{"formula": "AuAgCl2", "sg": "R3m", "xc": "DFT-PBEsol", "volume of the conventional unit cell (hexagonal axes, Z = 3) [Å³]": 277.8}
{"formula": "Ni2GeSi", "sg": "Pmc21", "xc": "r2SCAN+rVV10", "volume of the unit cell [Å³]": 99.91, "number of formula units Z": 2, "volume per atom [Å³]": 12.49}
{"formula": "SrRu2O4", "sg": "I4_1/amd", "xc": "DFT-r2SCAN", "unit cell volume [Å³]": 402.9, "number of formula units Z": 4}
{"formula": "AgAlAs2P2", "sg": "C2", "xc": "DFT-PBEsol", "cell volume V [Å³]": 244.3, "number of atoms in the cell": 12}
{"formula": "LiCO3", "sg": "R-3c", "xc": "DFT (LDA)", "cell volume V (hexagonal axes, 30 atoms) [Å³]": 268.3}
{"formula": "TaCo", "sg": "Pm-3m", "xc": "EAM (force field)", "remark": "not the ground state", "volume of the conventional unit cell (Z = 1) [Å³]": 28.29}
{"formula": "LiNi3N", "sg": "Cmcm", "xc": "DFT-r2SCAN", "cell volume (20 atoms) [Å³]": 200.0}
{"formula": "LaPdSn2", "sg": "P4/nmm", "xc": "DFT-PBEsol", "unit cell volume [Å³]": 197.9, "number of atoms in the cell": 8, "volume per atom [Å³]": 24.74}
{"formula": "PrY17Ir6O36", "sg": "P1", "xc": "r2SCANh", "unit cell volume (60 atoms) [Å³]": 817.2}
{"formula": "BiNiO2S", "sg": "P4mm", "xc": "DFT-PBE", "volume of the conventional unit cell [Å³]": 77.46, "number of formula units Z": 1}
{"formula": "CH3Cl3Sn", "sg": "Pnma", "xc": "r2SCAN+D3(BJ)", "cell volume V (32 atoms) [Å³]": 623.9, "volume per atom [Å³]": 19.50}
{"formula": "B2 YCu", "xc": "DFT (LDA)", "cell volume [Å³]": 38.74, "number of atoms in the cell": 2}